Calculated properties

HSE06 predicts that calcium dihydrogen phosphate (P-1) has a calculated least direct gap of 7.02 eV and a calculated band gap with spin-orbit coupling of 7.02 eV.
optB88-vdW gives a (11-20) surface slab of BiZrHfSb (thickness of about 10 Å, with substitution of the outermost Bi by As) a work function of 3.89 eV.